Simulation summary

We ran r2SCAN on Sc3Mg3Ag2 (space group Pmmm) and found that its unit cell volume (8 atoms) is 166.6 Å³.

When Sc2Co3Si (space group R-3m, No. 166) is calculated with PBE, the unit cell volume (hexagonal axes) is 245.3 Å³ and the number of atoms in the cell is 18.

We ran r2SCAN on Hf2TaC2N (space group P63/mmc) and found that its unit cell volume is 140.5 Å³ and its number of atoms in the cell is 12.

We ran r2SCAN on YAuTl (space group P-62m, No. 189) and found that its unit cell volume is 210.2 Å³ and its number of formula units Z is 3.

When NiMo (space group P2/m, No. 10) is calculated with PBE, the unit cell volume is 106.5 Å³ and the number of atoms in the cell is 8.

When CuYSn (space group P63mc, No. 186) is calculated with HSE06, the unit cell volume (Z = 2) is 129.9 Å³.

When Ga8Se5S3 (space group P3m1, No. 156) is calculated with PBE+D3(BJ), the unit cell volume is 373.2 Å³, the number of atoms in the cell is 16 and the volume per atom is 23.32 Å³.

When SrAg2GaSi (space group I4mm, No. 107) is calculated with PBEsol, the unit cell volume is 203.4 Å³, the number of formula units Z is 2 and the volume per atom is 20.34 Å³.

We ran r2SCAN on Sn2SeS (space group C2/m, No. 12) and found that its unit cell volume is 414.1 Å³ and its number of formula units Z is 4.

We ran r2SCAN+rVV10 on monoclinic hafnium dioxide (space group P21/c, No. 14) and found that its unit cell volume is 137.0 Å³ and its number of formula units Z is 4.

We ran PET-OMAD-S (machine-learned potential) on YAgS2 (space group C2, No. 5) and found that its unit cell volume is 169.5 Å³, its number of formula units Z is 2 and its volume per atom is 21.18 Å³.

When lanthanum sulfofluoride (LaSF) (space group P63/mmc, No. 194) is calculated with r2SCAN, the unit cell volume is 117.4 Å³ and the number of atoms in the cell is 6.

We ran r2SCAN+U on BiFeO4 (space group I41md, No. 109) and found that its unit cell volume (Z = 4) is 291.4 Å³.

When Cu2SiSe2S (space group Cmc21, No. 36) is calculated with r2SCAN+rVV10, the unit cell volume is 461.8 Å³ and the number of formula units Z is 4.

When Zn2InSi2As5 (space group C2221, No. 20) is calculated with r2SCAN+rVV10, the unit cell volume is 900.0 Å³, the number of atoms in the cell is 40 and the volume per atom is 22.50 Å³.

We ran r2SCAN on CsAc(CO3)2 (space group C2/c, No. 15) and found that its unit cell volume (40 atoms) is 669.2 Å³.

When AgTiF6 (space group Pmc21, No. 26) is calculated with r2SCAN+U, the unit cell volume (Z = 2) is 252.3 Å³.

We ran PBEsol on Pb4S3Se (space group P4/mmm, No. 123) and found that its unit cell volume is 211.2 Å³ and its number of formula units Z is 1.

When BeMnTiO4 (space group Imma, No. 74) is calculated with r2SCAN+U, the unit cell volume is 272.4 Å³, the number of formula units Z is 4 and the volume per atom is 9.730 Å³.

When Al2GaP3 (space group Immm, No. 71) is calculated with r2SCAN, the unit cell volume is 195.8 Å³ and the number of formula units Z is 2.

We ran PBEsol on Si2GeO6 (space group C222, No. 21) and found that its unit cell volume (Z = 2) is 263.8 Å³.

When Ti2MoPt (space group Fm-3m, No. 225) is calculated with EAM (force field), the unit cell volume is 265.3 Å³ and the number of atoms in the cell is 16.

We ran rev-vdW-DF2 on lithium monosilicide (LiSi) (space group P3m1, No. 156) and found that its unit cell volume is 68.35 Å³, its number of atoms in the cell is 4 and its volume per atom is 17.09 Å³.

We ran LDA on Ti2CN (space group Pmmn, No. 59) and found that its unit cell volume is 75.18 Å³ and its number of atoms in the cell is 8.

When Zn2CuAl2Te6 (space group P1) is calculated with PET-OMat-S (machine-learned potential), the unit cell volume (Z = 1) is 332.8 Å³ and the volume per atom is 30.26 Å³.

We ran r2SCAN+D3(BJ)-ATM on AgSn5Sb4 (space group I4/mmm, No. 139) and found that its unit cell volume (Z = 2) is 550.1 Å³.

When δ-AuSn (space group P63/mmc, No. 194) is calculated with SOGGA, the unit cell volume (4 atoms) is 88.72 Å³ and the volume per atom is 22.18 Å³.

When tetragonal scheelite bismuth orthovanadate (space group I41/a, No. 88) is calculated with PET-OMat-S (machine-learned potential), the unit cell volume is 315.8 Å³ and the number of atoms in the cell is 24.

When Ni3Zn2Si (space group P4/mmm, No. 123) is calculated with r2SCAN, the unit cell volume is 68.16 Å³ and the number of formula units Z is 1.

We ran MACE-MPA-0 (machine-learned potential) on Ni3PdTl8 (space group Pm-3m, No. 221) and found that its unit cell volume is 283.7 Å³ and its number of formula units Z is 1.

We ran EAM (force field) on WCo (space group Pm-3m, No. 221) and found that its unit cell volume is 27.52 Å³ and its number of formula units Z is 1.

When Al5Ga3O12 (space group P1) is calculated with r2SCAN, the unit cell volume is 173.7 Å³, the number of atoms in the cell is 20 and the volume per atom is 8.685 Å³.